First-principles data

1. TaFePtPd in I4̄m2, No. 119, biaxially strained by +2% in the (001) plane: PET-OMat-S (machine-learned potential) (remark: without LO-TO splitting) highest zone-center phonon 187 cm⁻¹
2. Ga3BP4 in P-4m2: PET-OMAD-S (machine-learned potential) formation energy -0.3 eV per atom
3. Ca₂YPt in Amm2, No. 38: r²SCAN (remark: metallic, and in good metals electrons carry most of the heat) bulk over shear modulus 1.91, longitudinal sound speed 3.62 km/s, transverse sound speed 2.01 km/s, mean sound speed 2.24 km/s, Debye temperature 209 K, minimum lattice thermal conductivity 0.42 W/(m K)
4. BaAs₂O₆ in C2/c, No. 15, hydrogen interstitial (Hᵢ): r²SCAN with HSE06 band edges zero phonon line (hole capture at charge -1) 3.03 eV, relaxation energy (hole capture at charge -1) 1.40 eV, mean phonon energy (hole capture at charge -1) 53 meV, lower bound on the Huang Rhys factor (hole capture at charge -1) 26.6, classical barrier to nonradiative capture (hole capture at charge -1) 0.48 eV, emission peak if radiative (hole capture at charge -1) 1.64 eV